r²SCAN run on hexagonal ordered Sr0.5Ca0.5GaSn (P63/mmc) finished: quadrupole coupling size (Ca) = 0.706 MHz, highest NQR line (Ca) = 0.151 MHz, field gradient Vzz (Ga) = 4.66 ×10²¹ V/m², field gradient's asymmetry (Ga) = 0.00, quadrupole coupling size (Ga) = 19.3 MHz, highest NQR line (Ga) = 9.64 MHz
r2SCAN+rVV10 run on Ta4WSb3As (Cm) finished: shear modulus = 72 GPa, Young's modulus = 180 GPa
r²SCAN run on monoclinic Sr2IrIn2 (C2/m) (remark: metallic, and in good metals electrons carry most of the heat) finished: bulk over shear modulus = 2.38, longitudinal sound speed = 3.17 km/s, transverse sound speed = 1.64 km/s, mean sound speed = 1.84 km/s, Debye temperature = 178 K, minimum lattice thermal conductivity = 0.38 W/(m K)
r²SCAN run on rhombohedral V2Fe3Ge2 (R3m) (remark: signs depend on the cell's orientation) finished: piezoelectric stress coefficient (e15) = 0.80 C/m², piezoelectric stress coefficient (e22) = 2.02 C/m², piezoelectric stress coefficient (e31) = 0.74 C/m², piezoelectric stress coefficient (e33) = -1.17 C/m²
r2SCAN+rVV10 run on monoclinic SrLa4Te5 (C2/m) finished: computed band gap = 0.00 eV
r²SCAN run on hexagonal dysprosium monosulfide (DyS) (P63/mmc) finished: volume = 21.0 Å³ per atom
r2SCAN shifted to the HSE06 gap run on monoclinic copper metavanadate (CuV2O6) (C2/c) finished: onset of direct absorption at 1 per μm = 3.80 eV, computed onset above band gap = 0.18 eV, onset of direct absorption at 10 per μm = 4.02 eV, direct absorption at 589 nm = 0.00 per μm, efficiency of an ideal solar cell 0.5 μm thick by direct absorption = 0.3 %
r2SCAN+rVV10 shifted to the HSE06 gap run on monoclinic RbAuBr2Cl (C2/m) finished: computed onset above band gap = 0.09 eV, direct absorption at 589 nm = 39 per μm, efficiency of an ideal solar cell 0.5 μm thick by direct absorption = 21.2 %